Computed values

Within GGA-PBEsol, MgSnPAs (space group R3m) is found to have a unit cell volume (hexagonal axes, Z = 3) of 314.7 Å³. Sr2BaBN3 (space group P4/mmm) was studied in vdW-DF3-opt2, where its volume of the unit cell (7 atoms) equals 132.2 Å³. CaSn2F6 (space group P-1) was studied in r2SCAN+rVV10, where its conventional cell volume (18 atoms) equals 287.5 Å³. Rh5Ag3 (space group Pmm2) was studied in r²SCAN, where its volume of the conventional unit cell (Z = 1) equals 120.3 Å³ and its volume per atom equals 15.04 Å³. Within PET-OMat-S (machine-learned potential), InAu2Sb (space group Pmma) is found to have a cell volume V (8 atoms) of 191.6 Å³ and a volume per atom of 23.95 Å³. Within GGA-PBEsol, Be2Si2P3As (space group C2) is found to have a unit cell volume of 273.9 Å³, a number of formula units Z of 2 and a volume per atom of 17.12 Å³. Ba2RuH5 (space group I4mm) was studied in r²SCAN, where its unit cell volume equals 258.2 Å³, its number of atoms in the cell equals 16 and its volume per atom equals 16.14 Å³. Within r²SCAN, IrOsO4 (space group Cmmm) is found to have a volume of the unit cell (Z = 2) of 127.7 Å³. Sr4Se3 (space group R-3m) was studied in optPBE-vdW, where its unit cell volume (hexagonal axes) equals 738.2 Å³, its number of atoms in the cell equals 21 and its volume per atom equals 35.15 Å³. Ba2AlPuS5 (space group Cmc21) was studied in r2SCAN+rVV10, where its volume of the conventional unit cell equals 951.8 Å³ and its number of formula units Z equals 4. A15 Nb3Au was studied in rev-vdW-DF2, where its unit cell volume equals 141.3 Å³ and its number of formula units Z equals 2. Within GGA-PBEsol, Na4GeO3 (space group Cc) is found to have a cell volume of 491.5 Å³, a number of formula units Z of 4 and a volume per atom of 15.36 Å³.